| Crystal | Symmetry | Theory | Mean interband ε2 from 800 to 2500 nm |
|---|---|---|---|
| Au2 Pd1 Zr1 | Pmmn | r2SCAN meta-GGA | 27 |
| C1 Ca2 Ir2 Si2 | C2/m | r2SCAN meta-GGA | 23 |
| Ge2 Ir1 La1 Rh1 | I$\bar{4}$m2 | r2SCAN meta-GGA | 23 |
| Ca1 Ga1 In1 | C2/m | r2SCAN meta-GGA | 27 |